CrNiSTe (P3m1, no. 156); SevenNet-l3i5 (machine-learned potential) (remark: doubtful: it relaxed to a cell whose proportions differ from the given one's by over 8%); cell volume (4 atoms) 70.38 Å³
ErAu2 (I4/mmm); revPBE; conventional cell volume (Z = 2) 127.3 Å³
Ge₂TiSnO₆ (R3m, no. 160); MACE-MPA-0 (machine-learned potential); conventional cell volume (hexagonal axes) 403.3 Å³; number of formula units Z 3; volume per atom 13.44 Å³
RbLiCdS₂ (I-4m2, no. 119); DFT (PBEsol); unit cell volume 235.3 Å³; number of atoms in the cell 10